DFT results

At the r2SCAN+rVV10 level, RbErCdBr6 in P-31c shows a minimum erbium–bromine bond distance d_min of 2.77 Å, a minimum cadmium–bromine bond distance d_min of 2.78 Å and a minimum rubidium–bromine bond distance d_min of 3.36 Å.
According to r²SCAN, CsTlZnF6 in Imma has a minimum zinc–fluorine bond distance d_min of 1.94 Å, a minimum thallium–fluorine bond distance d_min of 2.15 Å and a minimum cesium–fluorine bond distance d_min of 3.14 Å.
According to r²SCAN, NiRu2Al3 in P4/mmm has a minimum ruthenium–aluminum bond distance d_min of 2.53 Å and a minimum nickel–aluminum bond distance d_min of 2.54 Å.
According to r2SCAN+rVV10, BaSr2Po3 in P-3m1 has a minimum strontium–polonium bond distance d_min of 3.42 Å and a minimum barium–polonium bond distance d_min of 3.54 Å.
According to r2SCAN+rVV10, C18H14O4 in P-1 has a minimum carbon–hydrogen bond distance d_min of 1.08 Å, a minimum carbon–oxygen bond distance d_min of 1.22 Å and a shortest C–C bond length of 1.37 Å.
According to r2SCAN+rVV10, CsRhTe2 in R-3m has a minimum rhodium–tellurium bond distance d_min of 2.70 Å and a minimum cesium–tellurium bond distance d_min of 3.71 Å.
At the r²SCAN level, Zr6CN2 in P-31m shows a minimum zirconium–nitrogen bond distance d_min of 2.28 Å and a minimum zirconium–carbon bond distance d_min of 2.30 Å.
According to r²SCAN, CaZn7O8 in P3m1 has a minimum zinc–oxygen bond distance d_min of 1.94 Å and a minimum calcium–oxygen bond distance d_min of 2.17 Å.